First-principles data

Compound; Symmetry; Functional; Remark; Result
orthorhombic Zr4RhCu; Cmmm; r2SCAN+rVV10; -; "conventional cell volume 229.2 Å³; number of atoms in the cell 12"
Pb3Hg2Se5; R-3m; r²SCAN; -; conventional cell volume (hexagonal axes, 30 atoms) 810.2 Å³
InGaS2; R3m; SevenNet-l3i5+D3(BJ) (machine-learned potential); -; conventional cell volume (hexagonal axes, 12 atoms) 288.2 Å³
tetragonal ZnHgSnGeP4; I-4; PET-OMat-S (machine-learned potential); -; "conventional cell volume 370.9 Å³; number of formula units Z 2"
CuGeSiP3; Cc; r²SCAN; -; "conventional cell volume 443.0 Å³; number of formula units Z 4"
trigonal TaNbCN; P3m1; PET-MAD-S 1.6 (machine-learned potential); -; "conventional cell volume 54.57 Å³; number of atoms in the cell 4"
monoclinic ordered Sn0.5Ge0.5Se; P21/m; LDA; -; "conventional cell volume 190.6 Å³; number of atoms in the cell 8"
Ti6Si2BC; C2/m; PBEsol; -; "conventional cell volume 271.3 Å³; number of atoms in the cell 20; volume per atom 13.57 Å³"
YbMnCoGe2; I-4m2; r²SCAN; -; "conventional cell volume 167.3 Å³; number of formula units Z 2"
monoclinic RbKPdBrCl3; Pm; PBEsol; -; "conventional cell volume 217.9 Å³; number of formula units Z 1"
TiSi2C3; P3m1; MACE-MPA-0 (machine-learned potential); -; conventional cell volume (Z = 1) 63.20 Å³
rhombohedral NbCr4Mo2; R-3m; MACE-MPA-0 (machine-learned potential); -; "conventional cell volume (hexagonal axes, Z = 3) 293.2 Å³; volume per atom 13.96 Å³"
orthorhombic Ru2Pt; Immm; PBE; -; "conventional cell volume (6 atoms) 86.19 Å³; volume per atom 14.36 Å³"
orthorhombic ordered Sn0.5Ge0.5S; Pmc21; rev-vdW-DF2; -; "conventional cell volume 181.3 Å³; number of atoms in the cell 8"
La2NiO4; I4/mmm; SevenNet-l3i5 (machine-learned potential); not the ground state; "conventional cell volume (14 atoms) 192.2 Å³; volume per atom 13.73 Å³"
xenotime thulium(III) phosphate; -; HSE06; -; "conventional cell volume (Z = 4) 276.5 Å³; volume per atom 11.52 Å³"
tetragonal Sc2ZrGaC; P4/mmm; PBEsol; -; "conventional cell volume 87.06 Å³; number of formula units Z 1"
orthorhombic Nb7B2; Pmc21; r²SCAN; -; conventional cell volume (72 atoms) 1085 Å³
tetragonal TmCo2Ge2; I4/mmm; r²SCAN; -; conventional cell volume (10 atoms) 154.7 Å³
rhombohedral MgZn2In2O6; R3m; PBE; -; "conventional cell volume (hexagonal axes) 442.2 Å³; number of formula units Z 3; volume per atom 13.40 Å³"
fluorite-type PtSn2; Fm-3m; AM05; -; "conventional cell volume 267.8 Å³; number of formula units Z 4"
Ba2LaBiO6; Fm-3m; WC; -; conventional cell volume (Z = 4) 683.7 Å³
LuHfGe4; Pm; BEEF-vdW; -; conventional cell volume (Z = 1) 115.4 Å³
SiPN3; Cc; HSE06; -; "conventional cell volume (Z = 4) 224.4 Å³; volume per atom 11.22 Å³"
L12 LaPd3; -; RPBE; -; "conventional cell volume 78.12 Å³; number of atoms in the cell 4; volume per atom 19.53 Å³"
tetragonal Cr2TeO6; P42/mnm; r2SCAN+U; -; "conventional cell volume 187.7 Å³; number of formula units Z 2"
tetragonal Eu4SnSb2; I-42d; PBE+U; -; "conventional cell volume 971.0 Å³; number of atoms in the cell 28"
rhombohedral Rb4La3CeO8; R-3m; r2SCAN+U; -; "conventional cell volume (hexagonal axes) 941.8 Å³; number of atoms in the cell 48"
tetragonal Rb2AuSbI6; P4/mmm; WC; -; conventional cell volume (Z = 1) 406.2 Å³
tetragonal PbMg38O39; I4/m; r²SCAN; -; conventional cell volume (156 atoms) 1480 Å³
D022-TiGa3; -; PET-OMAD-S (machine-learned potential); -; "conventional cell volume 121.7 Å³; number of formula units Z 2"
orthorhombic In2Al2NSb3; Amm2; PBEsol; -; conventional cell volume (16 atoms) 438.0 Å³